DFT results

With rev-vdW-DF2, we obtain for CaSbTe2F (P4/nmm, #129) (on the lattice of CaSbSe2F) a mean distance to the nearest neighbour of 2.589 Å and a mean distance from the Te site to its first shell of neighbours of 2.821 Å.
Calculations on the Zr2VC (11-20) surface (P6_3/mmc, #194) (6.4 Å film) with DFT (r2SCAN) (remark: doubtful) yield a mean distance to the nearest neighbour of 2.268 Å, a distance between the film's outermost nuclei of 4.970 Å and a shortest distance between two atoms of 2.116 Å.
Calculations on Sc3AlO (Pm-3m) (on the lattice of Sc3GaO) with DFT (r2SCAN) yield a mean distance to the nearest neighbour of 2.348 Å and a mean distance from the Al site to its 12 nearest neighbours of 3.066 Å.
Calculations on TaC (P-62m, #189) (on the lattice of TaN) with DFT (r2SCAN) yield a mean distance to the nearest neighbour of 2.125 Å and a mean distance from the C site to its 5 nearest neighbours of 2.143 Å.
Calculations on Hf3S5Te (P3m1, #156) (+1.5% shear strain between [11-20] and [0001]) with r2SCAN+D3(BJ) yield a mean distance to the nearest neighbour of 2.571 Å, a shortest distance from Hf to its first shell of neighbours of 2.505 Å and a longest distance from Hf to its first shell of neighbours of 2.550 Å.
Calculations on the (100) surface of CaMg2Cu2 (I4/mmm) (8.3 Å film) with DFT (r2SCAN) yield a mean distance to the nearest neighbour of 2.611 Å, a distance between the film's outermost nuclei of 6.455 Å and a shortest distance between two atoms of 2.326 Å.
Calculations on ZrNbGe2Sb2 (P4mm, #99) (-3% biaxial strain in the (001) plane, other dimensions held) with DFT (r2SCAN) yield a mean distance to the nearest neighbour of 2.744 Å, a shortest distance from Ge to its first shell of neighbours of 2.588 Å and a longest distance from Ge to its first shell of neighbours of 2.823 Å.
Calculations on Ta3ReS6Se2 (Imm2) (+3% biaxial strain in the (010) plane, other dimensions held) with r2SCAN+D3(BJ) yield a mean distance to the nearest neighbour of 2.476 Å, a shortest distance from Ta to its first shell of neighbours of 2.467 Å and a longest distance from Ta to its first shell of neighbours of 2.598 Å.
With DFT (r2SCAN), we obtain for YCu2Sn2 (P4/nmm, #129) (+2% biaxial strain in the (001) plane, other dimensions held) a mean distance to the nearest neighbour of 2.722 Å, a shortest distance from Sn to its first shell of neighbours of 2.509 Å and a longest distance from Sn to its first shell of neighbours of 2.664 Å.
With DFT (r2SCAN), we obtain for the PtAuAg2 (0 1 0) surface (C2/m, #12) (4.2 Å film) a mean distance to the nearest neighbour of 2.764 Å, a distance between the film's outermost nuclei of 2.867 Å and a shortest distance between two atoms of 2.520 Å.
With hybrid DFT (HSE06), we obtain for In4AlGaN6 (Pm, #6) (+2% uniaxial strain along [100], other dimensions held) a mean distance to the nearest neighbour of 2.026 Å, a shortest distance from N to its first shell of neighbours of 1.912 Å and a longest distance from N to its first shell of neighbours of 2.208 Å.
Calculations on the Y4CoPd (0 0 1) surface (C2/c, #15) (10.2 Å film) with DFT (r2SCAN) yield a mean distance to the nearest neighbour of 2.693 Å, a distance between the film's outermost nuclei of 8.845 Å and a shortest distance between two atoms of 2.542 Å.